First-principles data

Within PET-MAD-S 1.6 (machine-learned potential), Cd₇Se₅Te₂ (space group R3̄m) is found to have a unit cell volume (hexagonal axes) of 1024 Å³ and a number of atoms in the cell of 42.

Within r²SCAN+rVV10, Ta₂BAs (space group P6₃/mmc) is found to have a unit cell volume (Z = 2) of 116.7 Å³.

Co₁₀NiPd (space group P3m1) was studied in PET-OMat-S (machine-learned potential), where its unit cell volume equals 135.2 Å³ and its number of atoms in the cell equals 12.

Within DFT (r2SCAN), Ba₂BiF (space group Cmce) is found to have a unit cell volume (32 atoms) of 1195 Å³ and a volume per atom of 37.35 Å³.

Sr2IrNiO6 (space group Fm-3m) was studied in DFT-LDA, where its unit cell volume (Z = 4) equals 459.1 Å³.

Within DFT (r2SCAN), Pd₁₃Te₂ (space group P1̄) is found to have a unit cell volume of 237.8 Å³ and a number of formula units Z of 1.

Within DFT (PBEsol), CoNbO₄ (space group C2/m) is found to have a unit cell volume of 279.0 Å³, a number of formula units Z of 4 and a volume per atom of 11.62 Å³.

MgLiAgTiSe4 (space group I-4) was studied in HISS, where its unit cell volume equals 405.1 Å³ and its number of atoms in the cell equals 16.

Within MEAM (force field), MnCoNi (space group I4mm) is found to have a unit cell volume (6 atoms) of 68.22 Å³.

C₅H₅ClIP (space group P2₁/m) was studied in r²SCAN+D3(BJ), where its unit cell volume (Z = 2) equals 418.4 Å³.

SrPdFeGe₂ (space group F222) was studied in hybrid DFT (HSE06) (remark: doubtful: the cell isn't fully relaxed), where its unit cell volume (20 atoms) equals 395.8 Å³.

Within DFT (r2SCAN), Y3GeC (space group Pnma) is found to have a unit cell volume of 447.2 Å³ and a number of atoms in the cell of 20.